r2SCAN+rVV10 shifted to the HSE06 gap predicts that KAuPaTe3 [Cmcm, no. 63] has a calculated absorption onset relative to the band gap of 0.13 eV, an absorption threshold for vertical transitions at α = 10 μm⁻¹ of 2.84 eV, a direct contribution to the absorption coefficient at 589 nm of 2.3 per μm and an ideal solar cell efficiency η (thickness L = 0.5 μm, direct absorption) of 21.5 %.

r2SCAN shifted to the HSE06 gap predicts that Sc2PdPtSb2 [Pm, no. 6] has a calculated absorption onset relative to the band gap of 0.82 eV, an absorption threshold for vertical transitions at α = 10 μm⁻¹ of 1.56 eV, a direct contribution to the absorption coefficient at 589 nm of 31 per μm and an ideal solar cell efficiency η (thickness L = 0.5 μm, direct absorption) of 10.0 %.

r2SCAN+U shifted to the HSE06 gap gives scheelite-type YCrO4 a calculated absorption onset relative to the band gap of 0.42 eV, an absorption threshold for vertical transitions at α = 10 μm⁻¹ of 4.10 eV, a direct contribution to the absorption coefficient at 589 nm of 0.00 per μm and an ideal solar cell efficiency η (thickness L = 0.5 μm, direct absorption) of 6.2 %.

r2SCAN+U shifted to the HSE06 gap predicts that PbVWO6 [C2, no. 5] has a calculated absorption onset relative to the band gap of 0.24 eV, an absorption threshold for vertical transitions at α = 10 μm⁻¹ of 2.77 eV, a direct contribution to the absorption coefficient at 589 nm of 0.00 per μm and an ideal solar cell efficiency η (thickness L = 0.5 μm, direct absorption) of 8.9 %.

r2SCAN+U+rVV10 shifted to the HSE06 gap predicts that In2TiF6 [C2/m, no. 12] has a calculated absorption onset relative to the band gap of 0.28 eV, an absorption threshold for vertical transitions at α = 10 μm⁻¹ of 2.61 eV, a direct contribution to the absorption coefficient at 589 nm of 0.00 per μm and an ideal solar cell efficiency η (thickness L = 0.5 μm, direct absorption) of 12.5 %.

r2SCAN shifted to the HSE06 gap+SOC gives Ba6Bi2SbN [P2_1/c, no. 14] a calculated absorption onset relative to the band gap of 0.25 eV, an absorption threshold for vertical transitions at α = 10 μm⁻¹ of 1.62 eV, a direct contribution to the absorption coefficient at 589 nm of 31 per μm and an ideal solar cell efficiency η (thickness L = 0.5 μm, direct absorption) of 25.4 %.

r2SCAN+rVV10 shifted to the HSE06 gap predicts that ordered CaAs0.5P0.5 [P-6m2, no. 187] has a calculated absorption onset relative to the band gap of 0.08 eV, an absorption threshold for vertical transitions at α = 10 μm⁻¹ of 2.20 eV and an ideal solar cell efficiency η (thickness L = 0.5 μm, direct absorption) of 21.1 %.

r2SCAN shifted to the HSE06 gap gives BiGa2IrO8 [Cmmm] a calculated absorption onset relative to the band gap of 0.32 eV, an absorption threshold for vertical transitions at α = 10 μm⁻¹ of 2.27 eV, a direct contribution to the absorption coefficient at 589 nm of 1.2 per μm and an ideal solar cell efficiency η (thickness L = 0.5 μm, direct absorption) of 20.2 %.